Within r2SCAN+rVV10, RhZrTe2 (space group P21/c, monoclinic) is found to have a mean atoms-in-molecules (AIM) basin volume for Rh of 19.1 Å^3, a mean atoms-in-molecules (AIM) basin volume for Zr of 14.3 Å^3 and a mean atoms-in-molecules (AIM) basin volume for Te of 34.2 Å^3.